Simulation summary

r2SCAN+U run on Co1 Ni1 O2 (R-3m) finished: total magnetic moment = 1.0 μB per formula unit
BLYP run on Cr1 Hf4 N4 (I4/m) finished: total magnetic moment = 0.36 μB per formula unit